First-principles data

With r2SCAN, we obtain for Co2Rh (space group Pnma) a total magnetic moment per formula unit of 4.8 μB.

With r2SCAN, we obtain for Sb2O3 (space group Fd-3m) a total magnetic moment per formula unit of 0.00 μB.

Calculations on Co16RuFe3Zr4 (space group P-43m) with r2SCAN (remark: another spin order may be lower) yield a total magnetic moment per formula unit of 33.66 μB.

Calculations on Sr3SbBr3 (space group I4132) with r²SCAN+rVV10 yield a total magnetic moment per formula unit of 0.00 μB.

Calculations on WTiMgO6 (space group R3) with r2SCAN yield a total magnetic moment per formula unit of 0.00 μB.

Calculations on Au5Ag4IrFe2 (space group P4/mmm) with r2SCAN yield a total magnetic moment per formula unit of 0.00 μB.

Calculations on SnNi2NdSb (space group P4/nmm) with r2SCAN (remark: 4f moments left out) yield a total magnetic moment per formula unit of 0.00 μB.

Calculations on HfZrVTe6 (space group R3) with SCAN+rVV10 (remark: another spin order may be lower) yield a total magnetic moment per formula unit of 1.71 μB.